With r2SCAN with HSE06 band edges, we obtain for a Si monovacancy (V_Si) in chalcopyrite magnesium silicon arsenide (at the chemical potential limit most favorable to the defect) (remark: further charges may be stable) a formation energy with Fermi level at valence band top (charge -4) of 8.92 eV.

With r2SCAN with HSE06 band edges, we obtain for N on O's site in low-temperature monoclinic BaBiO3 [P21/c] (site 4e at 0.19 0.25 0.46, in the growth that favours it most) (remark: further charges may be stable) a formation energy with Fermi level at valence band top (charge +1) of 3.94 eV and a formation energy with Fermi level at valence band top (charge -1) of 4.99 eV.

Calculations on interstitial O in Bi6HfO8(PO4)2 [C2] (in the growth that favours it most) with r2SCAN with HSE06 band edges yield a formation energy with Fermi level at valence band top (charge +2) of 0.83 eV, a formation energy with Fermi level at valence band top (charge +1) of 1.92 eV, a formation energy with Fermi level at valence band top (charge 0) of 3.11 eV, a formation energy with Fermi level at valence band top (charge -1) of 4.32 eV and a formation energy with Fermi level at valence band top (charge -2) of 5.94 eV.

With r2SCAN with HSE06 band edges, we obtain for a N monovacancy (V_N) in β-strontium carbodiimide (at the chemical potential limit most favorable to the defect) a formation energy with Fermi level at valence band top (charge +1) of -1.97 eV, a formation energy with Fermi level at valence band top (charge 0) of 1.60 eV and a formation energy with Fermi level at valence band top (charge -1) of 5.86 eV.

Calculations on a F monovacancy (V_F) in Ba4La3F17 [P1] (Wyck. 1a, frac. coords. 0.52 -0.0 0.83, most defect-favoring growth limit) with r2SCAN with HSE06 band edges (remark: further charges may be stable) yield a formation energy with Fermi level at valence band top (charge +1) of -6.85 eV and a formation energy with Fermi level at valence band top (charge -1) of 8.30 eV.

Calculations on Ge-site Co (Co_Ge) in Ge3TeSe2 [P3m1] (1b site at fractional coordinates 1/3, 2/3, 0.32, optimal growth conditions for forming this defect) with r2SCAN+rVV10 with HSE06 band edges yield a formation energy with Fermi level at valence band top (charge +3) of 2.02 eV, a formation energy with Fermi level at valence band top (charge +2) of 1.46 eV, a formation energy with Fermi level at valence band top (charge +1) of 1.23 eV, a formation energy with Fermi level at valence band top (charge 0) of 1.10 eV and a formation energy with Fermi level at valence band top (charge -1) of 1.26 eV.

Calculations on Ba vacancy in BaHf(PO4)2 [C2/m] (in the growth that favours it most) with r2SCAN with HSE06 band edges yield a formation energy with Fermi level at valence band top (charge +1) of 3.32 eV, a formation energy with Fermi level at valence band top (charge -1) of 4.69 eV and a formation energy with Fermi level at valence band top (charge -2) of 6.79 eV.

With r2SCAN with HSE06 band edges, we obtain for Mg vacancy in AgMgVO4 [Pnma] (in equilibrium with the phases into which the crystal would decompose) (remark: further charges may be stable) a formation energy with Fermi level at valence band top (charge -1) of 3.19 eV and a formation energy with Fermi level at valence band top (charge -2) of 4.28 eV.

Calculations on antisite Cd on the Zn sublattice (Cd_Zn) in ordered Cd0.2Zn0.8S [P3m1] (1b site at fractional coordinates 1/3, 2/3, 0.1, optimal growth conditions for forming this defect) with r2SCAN with HSE06 band edges yield a formation energy with Fermi level at valence band top (charge 0) of 0.06 eV.

With r2SCAN with HSE06 band edges, we obtain for Zn-site Sb (Sb_Zn) in ZnInGaO4 (IGZO) [R3m] (at the chemical potential limit most favorable to the defect) (remark: further charges may be stable) a formation energy with Fermi level at valence band top (charge +3) of -5.56 eV, a formation energy with Fermi level at valence band top (charge +2) of -3.34 eV and a formation energy with Fermi level at valence band top (charge +1) of -1.14 eV.

With r2SCAN with HSE06 band edges, we obtain for Zn-site vanadium in Zn3BeSe4 [I-42m] (Wyckoff 4d, x = 0, y = 0.5, z = 0.25, most favourable chemical potentials for this defect) a formation energy with Fermi level at valence band top (charge +3) of 0.65 eV, a formation energy with Fermi level at valence band top (charge +2) of 0.00 eV, a formation energy with Fermi level at valence band top (charge +1) of -0.25 eV, a formation energy with Fermi level at valence band top (charge 0) of 1.24 eV, a formation energy with Fermi level at valence band top (charge -1) of 4.34 eV and a formation energy with Fermi level at valence band top (charge -2) of 7.28 eV.

With r2SCAN with HSE06 band edges, we obtain for O-site F (F_O) in Sr5Ga6O14 [P21/c] (Wyck. 4e, frac. coords 0.11 0.72 0.91, defect's lowest-energy growth limit) a formation energy with Fermi level at valence band top (charge +1) of -1.98 eV and a formation energy with Fermi level at valence band top (charge -1) of 6.30 eV.